Computed values

HSE06 + SOC gives AuTe2I in Pmma a undoped Seebeck coefficient (c, 300 K) of -47 μV/K, a undoped Seebeck coefficient (c, 600 K) of -76 μV/K and a undoped Seebeck coefficient (c, 900 K) of -88 μV/K.

WC predicts that alpha′-Ag3In in Pm-3m (+1% uniaxial strain along [111]) (remark: doubtful: the k-mesh, or the interpolation on it, may be too coarse) has a lowest optical phonon at the zone centre (negative if imaginary) of 97.85 cm⁻¹.

DFT (PBEsol) predicts that VNbO4 in P21/m, #11 (+6.75% shear strain between [001] and [100]) has a magnetic moment of 0.33 μB/atom.

DFT (PBEsol) gives Au (gold) in R-3m, #166 (remark: doubtful) an energy relative to the fcc structure of 0.15 meV/atom.

hybrid DFT (HSE06) gives B(N)–V(N) in hexagonal boron nitride a net spin moment (charge +1) of 0 μB and a net spin moment (charge 0) of 1 μB.

DFT (PBEsol) gives FeCo7 in Cmmm, #65 a formation energy of 0.02 eV/atom.

hybrid DFT (HSE06) gives Zn3Al2SeS5 in P1 a calculated least direct gap of 3.65 eV, a calculated band gap with spin-orbit coupling of 3.60 eV, a density of 3.40 g/cm³ and an energy above competing phases of 43 meV/atom.

DFT (r2SCAN) gives Y2HfO5 in Pnma a volume of 13.7 Å³/atom.

MS0 predicts that IrAgCuGa in F-43m, #216 has a density of states within about 0.2 eV of the Fermi level of 0.359 states/eV per atom and a mean Fermi velocity of 7.492 10⁵ m/s.

r2SCAN+U gives perovskite yttrium manganite a formation energy of -3.04 eV/atom.

hybrid DFT (HSE06) gives CuHgH2F8 in P-1, #2 a sizes of the largest moments within atomic spheres (F) of 0.10 μB.

DFT (r2SCAN) gives Hf4TiZn in P4/mmm, #123 a nearest neighbours (Hf–Zn) of 2.89 Å and a nearest neighbours (Hf–Ti) of 3.04 Å.

DFT (r2SCAN) gives NaCaP3O9 in P-1 a formation energy of -2.62 eV/atom.

HSEsol gives InGaAl2P4 in Amm2 (+0.5% biaxial strain in the (001) plane) a calculated band gap of 2.09 eV.

HSE06 + SOC gives electrons in Bi2Te2S in P21/m, #11 a Seebeck coefficient at 600 K (doping 1e+18 per cm³) of -199 μV/K, a Seebeck coefficient at 600 K (doping 1e+19 per cm³) of -224 μV/K, a Seebeck coefficient at 600 K (doping 1e+20 per cm³) of -178 μV/K and a Seebeck coefficient at 600 K (doping 1e+21 per cm³) of -49 μV/K.

r2SCAN+rVV10 predicts that BaSn2S3 in C2/c, #15 has a distance to the next valence band of 0.13 eV.

HSE06+D3 predicts that C8H6Br4 in P-1, #2 (at 2 GPa) has a calculated smallest direct gap of 4.204 eV.

DFT (r2SCAN) gives Cr2RhIr in Cmmm, #65 a formation energy of -0.20 eV/atom.

PBE0 gives N on O's site next to interstitial H in hexagonal La2O3 in P-3m1 a binding energy (positive if they attract) (N_O(-1) + H_i(+1) → N_O–H_i(0)) of 1.51 eV and a binding energy (positive if they attract) (N_O(-1) + H_i(-1) → N_O–H_i(-2)) of -0.04 eV.

r2SCAN+rVV10 predicts that In2Al3PAs4 in Imm2, #44 has a calculated band gap of 1.54 eV.

DFT (r2SCAN) predicts that cubic barium stannate in Pm-3m, #221 has a formation energy of -2.46 eV/atom.

r2SCAN+rVV10 with HSE06 band edges gives a P63/mmc Sc2O2S(0001)/4H SiC(0001)A junction a valence offset (film less substrate) of -0.752 eV and a conduction offset (film less substrate) of -0.651 eV.

r2SCAN+rVV10 gives CaLaNi in Immm a site moments (La) of 0.05 μB and a site moments (Ni) of 0.11 μB.

r2SCAN+rVV10 predicts that LiInSe2 (lithium indium diselenide) in Pna21, #33 has a formation energy of -1.03 eV/atom.